| formula | symmetry | theory | result |
|---|---|---|---|
| tetragonal LaRuSn | P4/nmm | r2SCAN | density 7.84 g/cm^3; atomisation energy per atom 5.09 eV/atom; Fermi-level density of states 1.11 per eV per atom |
| rhombohedral CsGeF3 | R3m | r2SCAN+rVV10 | density 4.29 g/cm^3; decomposition energy (negative if stable) 103 meV per atom; atomisation energy per atom 4.15 eV/atom |